DFT results

At the r2SCAN+U level, nickelous fluoride (NiF$_{2}$) in Pbcn shows a magnetic moment of 0.00 Bohr magnetons per atom.
According to PBEsol, a slab model of the (001) surface of MoPt$_{6}$Ni$_{5}$ (~11 Å thick ({110} of the parent tetragonal lattice), outermost Ni replaced by Pd) has a magnetic moment of 0.14 Bohr magnetons per atom.
According to r2SCAN+rVV10, BiZr4Te3 in Pmmn has a magnetic moment of 0.00 Bohr magnetons per atom.
At the r2SCAN+rVV10 level, Sn$_{15}$MoTe$_{16}$ in Im$\bar{3}$m shows a magnetic moment of 0.12 Bohr magnetons per atom.
According to r2SCAN, ordered Sc$_{0.8}$Ga$_{0.2}$N in I4/m has a magnetic moment of 0.00 Bohr magnetons per atom.
At the r2SCAN level, TlBi$_{3}$O$_{4}$Br$_{2}$ in Amm2 shows a magnetic moment of 0.00 Bohr magnetons per atom.
At the r2SCAN level, CoGa2 in Cmcm shows a magnetic moment of 0.00 Bohr magnetons per atom.
At the r2SCAN level, Sc$_{2}$Sn$_{2}$O$_{7}$ in Pmmn shows a magnetic moment of 0.00 Bohr magnetons per atom.
At the r2SCAN+U+rVV10 level, manganic chloride (MnCl$_{3}$) in P$\bar{1}$ shows a magnetic moment of 0.00 Bohr magnetons per atom.
At the r2SCAN+U level, ScMoO$_{2}$ in C2/c shows a magnetic moment of 0.00 Bohr magnetons per atom.
At the r2SCAN+U+rVV10 level, Cs2MoI4Cl2 in P-1 shows a magnetic moment of 0.22 Bohr magnetons per atom.
At the r2SCAN level, Ta$_{2}$CrB$_{6}$ in P6/mmm shows a magnetic moment of 0.27 Bohr magnetons per atom.
According to r2SCAN+rVV10, ZrBr in R-3m has a magnetic moment of 0.00 Bohr magnetons per atom.
At the N12 level, the MnPd$_{4}$(110) surface in I4/m (t$_{film}$ = 8.6 Å) (remark: not the ground state) shows a magnetic moment of 0.96 Bohr magnetons per atom.
At the r2SCAN+rVV10 level, CsLiTcBr6 in P312 shows a magnetic moment of 0.00 Bohr magnetons per atom.
At the r2SCAN level, SrMg$_{3}$In in C2/m shows a magnetic moment of 0.00 Bohr magnetons per atom.
According to r2SCAN+rVV10, Bi5Fe2O12 in C2/m has a magnetic moment of 0.00 Bohr magnetons per atom.
At the r2SCAN level, CsLu2F8 in Cmmm shows a magnetic moment of 0.00 Bohr magnetons per atom.
At the r2SCAN level, CdSnBr$_{6}$ in R$\bar{3}$ shows a magnetic moment of 0.00 Bohr magnetons per atom.
At the BLYP level, CeB6 in Pm-3m (remark: in its own antiferromagnetic order) shows a magnetic moment of 0.00 Bohr magnetons per atom.
At the r2SCAN+U+rVV10 level, Cs2MnCl2F2 in I4/mmm shows a magnetic moment of 0.00 Bohr magnetons per atom.
At the r2SCAN level, NdNi4In in F-43m (remark: 4f moments left out) shows a magnetic moment of 0.00 Bohr magnetons per atom.
At the r2SCAN level, ilmenite NaSbO3 in R-3 shows a magnetic moment of 0.00 Bohr magnetons per atom.
At the r2SCAN+rVV10 level, La$_{4}$GeAs$_{2}$ in I$\bar{4}$2d shows a magnetic moment of 0.00 Bohr magnetons per atom.
According to r2SCAN, Ti3Pd3Pt2 in Pmmm has a magnetic moment of 0.00 Bohr magnetons per atom.
According to r2SCAN, LuMg2Cr3S8 in R-3m has a magnetic moment of 0.00 Bohr magnetons per atom.
According to LDA, Ta2NbCo6Ga3 in Immm has a magnetic moment of 0.42 Bohr magnetons per atom.
At the r2SCAN level, TiPdSn in P6$_{3}$/mmc shows a magnetic moment of 0.00 Bohr magnetons per atom.
According to r2SCAN+U, YMn₃(BO₃)₄ in No. 146 has a magnetic moment of 0.60 Bohr magnetons per atom.
At the r2SCAN level, Nd2Rh3Al9 in Cmcm (remark: 4f moments left out) shows a magnetic moment of 0.00 Bohr magnetons per atom.
According to HSE06+D3, wurtzite-derived Mg$_{2}$PN$_{3}$ has a magnetic moment of 0.00 Bohr magnetons per atom.
At the r2SCAN+D4 level, Sb$_{2}$As$_{4}$Te$_{3}$ in P$\bar{3}$m1 shows a magnetic moment of 0.00 Bohr magnetons per atom.